First-principles data

We ran r²SCAN on MgAg5Al2 (I4/mmm) and found that its silver 4d density of states at the Fermi energy per eV per silver atom is 0.035 and its aluminum 3p density of states at the Fermi energy per eV per aluminum atom is 0.35.
When BaCu2F7 (No. 15) is calculated with r²SCAN, the barium 5d density of states at the Fermi energy per eV per barium atom is 0.004, the copper 3d density of states at the Fermi energy per eV per copper atom is 0.43 and the fluorine 2p density of states at the Fermi energy per eV per fluorine atom is 0.056.
We ran r²SCAN on Ir6Zn5Si (No. 71) and found that its iridium 5d density of states at the Fermi energy per eV per iridium atom is 0.42, its zinc 3d density of states at the Fermi energy per eV per zinc atom is 0.022 and its silicon 3p density of states at the Fermi energy per eV per silicon atom is 0.14.
When Gd5In3 (I4/mcm) is calculated with r²SCAN, the gadolinium 5d density of states at the Fermi energy per eV per gadolinium atom is 0.84, the gadolinium 4f density of states at the Fermi energy per eV per gadolinium atom is 0.030, the indium 5s density of states at the Fermi energy per eV per indium atom is 0.023 and the indium 5p density of states at the Fermi energy per eV per indium atom is 0.54.